Crystal & Functional & Remark & Result \\
\hline
Fm-3m LiCl(100) on Pnma Sb2S3(100) & r2SCAN+rVV10 & - & work of separation 0.219 J/m²; shortest distance across 2.71 Å; interface dipole 0.0684 eV \\
Cu₃Al(001) with a ZrN(100) overlayer & r2SCAN+rVV10 & - & work of separation 2.08 J/m²; shortest distance across 2.10 Å; contact potential -2.60 eV \\
tetragonal BaTiO₃(100) with a BaZnOS(010) overlayer & r2SCAN+rVV10 & - & work of separation 0.634 J/m²; shortest distance across 2.58 Å; interface dipole -0.397 eV \\
NiSi(111) with a TiN(100) overlayer & r2SCAN+rVV10 & - & work of separation 2.31 J/m²; shortest distance across 1.93 Å; contact potential -1.71 eV \\
P6/mmm ScB2(11-20) on Fm-3m YP(100) & r2SCAN+rVV10 & - & work of separation 1.67 J/m²; shortest distance across 2.01 Å; contact potential -0.24 eV \\
SnO₂(100) with a Rh(110) overlayer & r2SCAN+rVV10 & this method failed a lab check: work of separation & work of separation 1.96 J/m² \\
P63/mmc YCuO2(11-22) on Pbcn Rh2S3(100) & r2SCAN+rVV10 & - & work of separation 1.68 J/m²; shortest distance across 2.07 Å; interface dipole -0.541 eV \\
ZnSnP₂(101) with a PtSb(101̄0) overlayer & r2SCAN+rVV10 & this method failed a lab check: work of separation & work of separation 1.07 J/m² \\
Fd-3m HfW2(100) on Cmcm InPO4(011) & r2SCAN+rVV10 & this method failed a lab check: work of separation & work of separation 2.93 J/m² \\
R-3m RbSmSe2(0001) on Fm-3m SrF2(111) & r2SCAN+rVV10 & - & work of separation 0.21 J/m²; shortest distance across 3.11 Å; interface dipole -0.27 eV \\
CaTe(100) with an InP(110) overlayer & r2SCAN+rVV10 & - & work of separation 0.363 J/m²; shortest distance across 2.88 Å; interface dipole 0.811 eV \\
Ni(111) bonded to CdF₂(111) (fluorite type) & r2SCAN+rVV10 & this method failed a lab check: a work of adhesion's change between two substrates & work of separation 0.940 J/m²; work of adhesion (at most twice the metal's surface energy) 0.945 J/m²; contact angle 128 degrees \\
TaON(100) with a NiWO₄(120) overlayer & r2SCAN+rVV10 & - & work of separation 1.18 J/m²; shortest distance across 1.99 Å; interface dipole 0.384 eV \\
Ru₅Si₃(010) with a Cu₃Au(100) overlayer & r2SCAN+rVV10 & - & work of separation 3.68 J/m²; shortest distance across 2.36 Å; contact potential -0.0682 eV \\
P63mc CuI(10-10) on I4/m Ga2Te5(100) & r2SCAN+rVV10 & - & work of separation 0.18 J/m²; shortest distance across 2.53 Å; interface dipole 0.34 eV \\
ZrCl₂(0001) with a ZrMo₂(111) overlayer & r2SCAN+rVV10 & this method failed a lab check: work of separation & work of separation 0.54 J/m² \\